Computed values

1. Hf8CuRuRh2 in I4/mmm: PET-MAD-S 1.6 (machine-learned potential) cell volume V (24 atoms) 447.2 Å³
2. tetragonal GaTiLa2O6 in P4/mmm, no. 123: MACE-MPA-0 (machine-learned potential) cell volume V 121.6 Å³, number of formula units Z 1
3. Zn4Ta2O9 in P-3c1: HSE06 unit-cell volume (Z = 2) 329.7 Å³
4. MgCdTe2 in I-42d: MACE-MPA-0 (machine-learned potential) unit cell volume 570.8 Å³, number of formula units Z 4, volume per atom 35.67 Å³
5. InGaAl4As4Sb2 in Cm: GGA-PBEsol unit cell volume (Z = 2) 614.3 Å³
6. CuAu3In5Sn3 in Cm: r²SCAN cell volume V 563.6 Å³, number of atoms in the cell 24
7. cubic TiMg6O8 in Fm-3m, no. 225: SevenNet-l3i5 (machine-learned potential) cell volume V 616.8 Å³, number of formula units Z 4
8. HgGe3Si4As2 in C2: r²SCAN+rVV10 unit cell volume (Z = 2) 442.0 Å³
9. tetragonal Ga3ZnBa in I-4m2, no. 119: GGA-PBEsol volume of the conventional unit cell 213.4 Å³, number of formula units Z 2
10. rhombohedral GdNaO2 in R-3m, no. 166: r²SCAN unit cell volume (hexagonal axes) 171.2 Å³, number of atoms in the cell 12
11. trigonal ZnCdSSe in P3m1, no. 156: r²SCAN unit cell volume 191.1 Å³, number of formula units Z 2
12. monoclinic C7H11NO4 in P2_1, no. 4: r²SCAN+rVV10 volume of the conventional unit cell 355.1 Å³, number of formula units Z 2
13. tetragonal W2V in I4/mmm, no. 139: GGA-PBEsol unit cell volume (Z = 2) 88.17 Å³, volume per atom 14.70 Å³
14. orthorhombic Zr6MoHfO16 in I222, no. 23: GGA-PBEsol unit cell volume (48 atoms) 670.1 Å³
15. GaZn2Ge in R3m: r²SCAN (remark: doubtful) unit-cell volume (hexagonal axes, Z = 3) 215.0 Å³
16. rhombohedral Mg2Cd3Se4Te in R3m, no. 160: PET-OMAD-S+D3(BJ) (machine-learned potential) unit cell volume (hexagonal axes) 828.6 Å³, number of formula units Z 3, volume per atom 27.62 Å³
17. tetragonal AgRuLa2C in P4/mmm, no. 123: SevenNet-0 (machine-learned potential) cell volume 113.4 Å³, number of atoms in the cell 5
18. monoclinic HgSn2Pb3Te6 in C2/m, no. 12: HSE06 cell volume V 782.4 Å³, number of atoms in the cell 24, volume per atom 32.60 Å³
19. tetragonal AlAgS2 in P-4m2, no. 115: MACE-MPA-0+D3(BJ) (machine-learned potential) conventional cell volume 82.99 Å³, number of formula units Z 1, volume per atom 20.75 Å³
20. Zr3Rh2Si3 in Cmcm: r²SCAN unit cell volume 530.6 Å³, number of atoms in the cell 32
21. rhombohedral SnMgScLi2Sb in R3m, no. 160: HSE06 unit cell volume (hexagonal axes, Z = 3) 405.0 Å³
22. rhombohedral GeSbTe3 in R-3, no. 148: r²SCAN+D4 volume of the conventional unit cell (hexagonal axes) 992.7 Å³, number of atoms in the cell 30
23. hexagonal Co6TiSi5Ge in P-6m2, no. 187: GGA-PBEsol unit cell volume 150.4 Å³, number of formula units Z 1
24. NiAs-type IrSb: MS1 conventional cell volume (Z = 2) 76.78 Å³
25. YRhAg2 in P4/mmm: r²SCAN cell volume V 73.04 Å³, number of formula units Z 1
26. rhombohedral SnPt3K2Se6 in R-3m, no. 166: r²SCAN+rVV10 cell volume V (hexagonal axes) 923.0 Å³, number of formula units Z 3, volume per atom 25.64 Å³
27. monoclinic MnRb2O3 in C2/c, no. 15: r²SCAN+U unit cell volume (Z = 4) 418.8 Å³, volume per atom 17.45 Å³
28. cubic Ag3La3Sb4 in I-43d, no. 220: GGA-PBEsol volume of the unit cell (Z = 4) 1022 Å³, volume per atom 25.56 Å³
29. tetragonal Al2Rh in I4/mmm, no. 139: r²SCAN unit cell volume (6 atoms) 83.76 Å³
30. orthorhombic AlGaScP3 in C222, no. 21: HSE06 unit cell volume 535.4 Å³, number of formula units Z 4
31. hexagonal LiNa3S4 in P-6m2, no. 187: r²SCAN+rVV10 cell volume V 163.4 Å³, number of formula units Z 1
32. tetragonal MnHf5Sb2 in I4/mcm, no. 140: r²SCAN cell volume V (32 atoms) 661.8 Å³